Q: What does r2SCAN+U give for the (102) surface of BaV3O8 in P-1 (ending in half a plane of O over O)?
A: The surface energy σ is 0.4 J/m^2.

Task: estimate the HSE06 hybrid DFT result for a hexagonal CaSb(10-10) slab in P63/mmc (film thickness 8.2 Å) (remark: doubtful: it includes the strain energy of another functional's geometry).
Answer: surface energy σ 0.5 J/m^2

Q: What does r2SCAN meta-GGA give for a monoclinic Lu2Sc2SiBiTe2(31-1) slab in C2/m?
A: The surface energy σ is 0.6 J/m^2.

Q: What does r2SCAN meta-GGA give for the (310) surface of Li2GeS3 in Cmc21?
A: The surface energy σ is 0.4 J/m^2.

Q: What does r2SCAN meta-GGA give for an orthorhombic NiTiGe(001) slab in Pnma (terminated by Ni over Ge)?
A: The surface energy σ is 2.4 J/m^2.

Q: What does r2SCAN meta-GGA give for a trigonal Al2Co2Si(01-11) slab in P-3m1 (terminated by Al over Co)?
A: The surface energy σ is 2.0 J/m^2.

Q: What does r2SCAN meta-GGA give for the (01-18) surface of Sc2Ta2C3N in R-3m?
A: The surface energy σ is 1.6 J/m^2.

Task: estimate the r2SCAN+rVV10 result for a monoclinic Te2O5(001) slab in P21.
Answer: surface energy σ 0.7 J/m^2

Task: estimate the r2SCAN+U result for the (101) surface of GdTi2O5 in Pbam (ending in Ti over GdO2, pattern: 2 of 2 that end so).
Answer: surface energy σ 1.2 J/m^2

Task: estimate the r2SCAN meta-GGA result for a tetragonal GaIn8Ag3(110) slab in I4/mmm.
Answer: surface energy σ 0.6 J/m^2

Task: estimate the r2SCAN meta-GGA result for the (0001) surface of NaTaS2 in P63/mmc.
Answer: surface energy σ 0.7 J/m^2

Q: What does r2SCAN+D4 give for the (0001) surface of Bi2Te3 in P-3c1?
A: The surface energy σ is 0.1 J/m^2.

Q: What does r2SCAN meta-GGA give for a low-temperature phase BiMn(0001) slab in P63/mmc (terminated by half a layer of Bi over Mn)?
A: The surface energy σ is 0.8 J/m^2.

Task: estimate the r2SCAN+rVV10 result for an orthorhombic ordered GaSb0.5As0.5(010) slab in Pmn21.
Answer: surface energy σ 0.7 J/m^2

Q: What does r2SCAN meta-GGA give for a hexagonal AlNi6Nb(10-11) slab in P63/mmc (spin-restricted)?
A: The surface energy σ is 2.5 J/m^2.

Q: What does r2SCAN+rVV10 give for a tetragonal GaCd2CuSe4(001) slab in I-42m?
A: The surface energy σ is 0.7 J/m^2.

Q: What does r2SCAN meta-GGA give for the (111) surface of YZrNi2 in Amm2 (no spin)?
A: The surface energy σ is 1.4 J/m^2.

Q: What does r2SCAN meta-GGA give for an orthorhombic RhNiW2B2(001) slab in Pmn21 (spin-restricted)?
A: The surface energy σ is 3.1 J/m^2.

Q: What does optPBE-vdW give for a rhombohedral Sc2Te3(0001) slab in R-3c (film thickness 13.2 Å) (remark: doubtful: it includes the strain energy of another functional's geometry)?
A: The surface energy σ is 0.1 J/m^2.

Q: What does rev-vdW-DF2 give for a tetragonal AlPtLaSi2(100) slab in I4mm (film thickness 8.7 Å) (remark: doubtful: it includes the strain energy of another functional's geometry)?
A: The surface energy σ is 1.2 J/m^2.

Task: estimate the HSE06 hybrid DFT result for the (100) surface of BaIrSnGe in P4/nmm (10.5 Å film) (remark: doubtful: it includes the strain energy of another functional's geometry).
Answer: surface energy σ 0.7 J/m^2

Q: What does r2SCAN meta-GGA give for an orthorhombic V2CuBaO7(100) slab in Pnma (terminated by Ba over 2 O)?
A: The surface energy σ is 0.5 J/m^2.

Q: What does r2SCAN meta-GGA give for the (010) surface of Sr4Ti5Si4O22 in C2/m?
A: The surface energy σ is 1.3 J/m^2.

Q: What does r2SCAN+D3(BJ) give for the (100) surface of CaMgCu in P4/nmm (4.2 Å film)?
A: The surface energy σ is 0.9 J/m^2.

Q: What does r2SCAN meta-GGA give for a hexagonal Tc2Mo2C3(10-11) slab in P-6m2?
A: The surface energy σ is 3.2 J/m^2.

Task: estimate the r2SCAN meta-GGA result for the (112) surface of Hf3TiO8 in I-42m.
Answer: surface energy σ 1.5 J/m^2

Q: What does r2SCAN meta-GGA give for the (1-10) surface of CaY6TcSi8O28 in P1?
A: The surface energy σ is 1.2 J/m^2.

Task: estimate the r2SCAN meta-GGA result for a trigonal ordered Mg0.5Zn0.5Te0.5Se0.5(01-13) slab in P3m1 (remark: perhaps lowered by a distortion).
Answer: surface energy σ 0.5 J/m^2

Q: What does r2SCAN meta-GGA give for a monoclinic IrMg2CuO6(100) slab in P21/c?
A: The surface energy σ is 1.3 J/m^2.

Q: What does r2SCAN meta-GGA give for a hexagonal PtY2As2(10-10) slab in P63/mmc?
A: The surface energy σ is 1.3 J/m^2.

Q: What does r2SCAN meta-GGA give for a tetragonal Nb2Sr3O7(001) slab in I4/mmm?
A: The surface energy σ is 0.8 J/m^2.

Task: estimate the DFT-LDA result for the (110) surface of PdAg2GaF6 in P-1 (6.5 Å film) (remark: doubtful: it includes the strain energy of another functional's geometry).
Answer: surface energy σ 0.8 J/m^2